r2SCAN predicts that Zn₅PtRh₄ (P4/mmm) has a colour parameter L* of 77, a CIELAB a* of -1, a CIELAB b* of 0.00 and a CIE 1976 a,b chroma of 1.
r2SCAN predicts that Al₂Ir₂Sc (P4/mbm) has a colour parameter L* of 76, a CIELAB a* of 0.00, a CIELAB b* of 3 and a CIE 1976 a,b chroma of 3.
r²SCAN+rVV10 predicts that 1T-ZrTe₂ (P-3m1) has a colour parameter L* of 66, a CIELAB a* of 12, a CIELAB b* of 16 and a CIE 1976 a,b chroma of 20.
r2SCAN gives Ag4Au3In2 (P-1) a colour parameter L* of 90, a CIELAB a* of -1, a CIELAB b* of 3 and a CIE 1976 a,b chroma of 3.
r2SCAN predicts that Al₂Rh₄MgY (P4/mmm) has a colour parameter L* of 79, a CIELAB a* of 1, a CIELAB b* of 13 and a CIE 1976 a,b chroma of 13.
r2SCAN predicts that Mg7InGa5 (Imm2) has a colour parameter L* of 93, a CIELAB a* of 1, a CIELAB b* of 0.00 and a CIE 1976 a,b chroma of 1.
r2SCAN predicts that Pt₆PdMg₂ (P4₂/mnm) has a colour parameter L* of 85, a CIELAB a* of 0.00, a CIELAB b* of 2 and a CIE 1976 a,b chroma of 2.
r2SCAN gives InZn₃Ni₂ (P6/mmm) a colour parameter L* of 76, a CIELAB a* of -7, a CIELAB b* of 7 and a CIE 1976 a,b chroma of 10.
r2SCAN gives GaZnAg₂S₄ (I-4) a colour parameter L* of 41, a CIELAB a* of 0.00, a CIELAB b* of -9 and a CIE 1976 a,b chroma of 9.
r2SCAN gives Al₃Ni₂La (Cmcm) a colour parameter L* of 78, a CIELAB a* of -5, a CIELAB b* of 3 and a CIE 1976 a,b chroma of 6.
r2SCAN gives Pt₂Mg₂Y (I4/mmm) a colour parameter L* of 78, a CIELAB a* of 7, a CIELAB b* of 5 and a CIE 1976 a,b chroma of 8.
r2SCAN gives GaIn₂Mg (P4/mmm) a colour parameter L* of 95, a CIELAB a* of -1, a CIELAB b* of 0.00 and a CIE 1976 a,b chroma of 1.
r2SCAN predicts that Ca2AgZn5 (Cmcm) has a colour parameter L* of 89, a CIELAB a* of 1, a CIELAB b* of 2 and a CIE 1976 a,b chroma of 2.
r2SCAN predicts that SrAgAu2Zn (I-4m2) has a colour parameter L* of 85, a CIELAB a* of 1, a CIELAB b* of 1 and a CIE 1976 a,b chroma of 1.
r²SCAN+rVV10 predicts that BiLa₄AsTe₂ (P2/m) has a colour parameter L* of 61, a CIELAB a* of -1, a CIELAB b* of -4 and a CIE 1976 a,b chroma of 4.
r2SCAN predicts that In₆TlNa₂ (R-3m) has a colour parameter L* of 90, a CIELAB a* of 2, a CIELAB b* of 2 and a CIE 1976 a,b chroma of 3.
r2SCAN gives PbAgDy (P6₃mc) a colour parameter L* of 79, a CIELAB a* of 0.00, a CIELAB b* of 5 and a CIE 1976 a,b chroma of 5.
r2SCAN predicts that AlAg₂Sc (P6₃/mmc) has a colour parameter L* of 77, a CIELAB a* of 0.00, a CIELAB b* of 2 and a CIE 1976 a,b chroma of 2.
r²SCAN+rVV10 predicts that In₃Te₂Se₂ (C2/m) has a colour parameter L* of 64, a CIELAB a* of 3, a CIELAB b* of -11 and a CIE 1976 a,b chroma of 11.
r2SCAN gives Ga₂ZnRu₂ (P4/mbm) a colour parameter L* of 73, a CIELAB a* of 4, a CIELAB b* of 3 and a CIE 1976 a,b chroma of 5.
r2SCAN gives RhYB₄ (Pbam) a colour parameter L* of 71, a CIELAB a* of 1, a CIELAB b* of -1 and a CIE 1976 a,b chroma of 2.
r²SCAN+rVV10 predicts that Ba3Ca2Sb4 (C2/m) has a colour parameter L* of 69, a CIELAB a* of -2, a CIELAB b* of 0.00 and a CIE 1976 a,b chroma of 2.
r2SCAN predicts that In₄RhMg (Pmma) has a colour parameter L* of 85, a CIELAB a* of 0.00, a CIELAB b* of 2 and a CIE 1976 a,b chroma of 2.
r2SCAN gives CaMgIn (P-62m) a colour parameter L* of 84, a CIELAB a* of 2, a CIELAB b* of 2 and a CIE 1976 a,b chroma of 3.